compound, space group, method, result
HfMoN, P4/nmm, r²SCAN, volume of the conventional unit cell 78.85 Å³; number of formula units Z 2; volume per atom 13.14 Å³
Na3UNp2S6, C2/m, r²SCAN, volume of the conventional unit cell (Z = 2) 578.4 Å³
trigonal F6Sn2V, P-3m1, r²SCAN+U, volume of the conventional unit cell (Z = 1) 140.2 Å³
tetragonal Cu2IrZn5, P4/mmm, r²SCAN, volume of the conventional unit cell 104.3 Å³; number of formula units Z 1
monoclinic C2Si3, Cm, PET-OMAD-S (machine-learned potential), volume of the conventional unit cell 233.4 Å³; number of formula units Z 4
Ca2SiTeSe3, Amm2, mBEEF, volume of the conventional unit cell 403.7 Å³; number of formula units Z 2
Mn2GaAl, P4/mmm, r²SCAN, volume of the conventional unit cell (4 atoms) 56.04 Å³
Au3In5Sb, Imm2, r²SCAN, volume of the conventional unit cell (18 atoms) 435.2 Å³
orthorhombic BrLu3O4, Cmcm, PBE, volume of the conventional unit cell (Z = 4) 531.8 Å³
tetragonal KO7Ta2Y, I-4m2, HSE06, volume of the conventional unit cell (Z = 2) 302.1 Å³; volume per atom 13.73 Å³
orthorhombic bismuthyl iodate, Pca2_1, AM05, volume of the conventional unit cell 357.4 Å³; number of atoms in the cell 24
monoclinic GaIrO6Pr2, P2_1/c, r²SCAN, volume of the conventional unit cell 243.4 Å³; number of formula units Z 2
rhombohedral NaSbSn, R3m, r²SCAN, "volume of the conventional unit cell (hexagonal axes, 9 atoms) 287.9 Å³; volume per atom 31.99 Å³"
trigonal Cl2NZr2, P-3m1, r²SCAN+rVV10, volume of the conventional unit cell (Z = 1) 89.35 Å³
cubic NbSe4Tl3, I-43m, r²SCAN+rVV10, volume of the conventional unit cell (16 atoms) 485.3 Å³
trigonal BrPZn2, P3m1, LDA, volume of the conventional unit cell 89.80 Å³; number of atoms in the cell 4
monoclinic SSeSn, C2, PET-OMAD-S (machine-learned potential), volume of the conventional unit cell (Z = 8) 586.7 Å³
Hf2SnC MAX phase, P63/mmc, SevenNet-0 (machine-learned potential), volume of the conventional unit cell (8 atoms) 140.4 Å³
tetragonal dimanganese silicate, I-42d, r²SCAN+U, volume of the conventional unit cell (28 atoms) 345.8 Å³
tetragonal CuGaNi2, P4/mmm, HSE06, volume of the conventional unit cell 45.87 Å³; number of atoms in the cell 4
orthorhombic Mg2O3Sr, Pmmn, r²SCAN+rVV10, volume of the conventional unit cell (Z = 8) 601.9 Å³; volume per atom 12.54 Å³
orthorhombic Cd2STe3Zn2, Cmm2, PBEsol, volume of the conventional unit cell 456.4 Å³; number of formula units Z 2
Si4Ge3C, P-43m, PBEsol, volume of the conventional unit cell 143.4 Å³; number of atoms in the cell 8
cubic CaCr2Cu3O12Sb2, Pn-3, r²SCAN+U, volume of the conventional unit cell 414.8 Å³; number of atoms in the cell 40